DFT results

DFT (r2SCAN) gives Na3Ca2US6 (C2/m) a net moment of 0.00 μB/formula unit.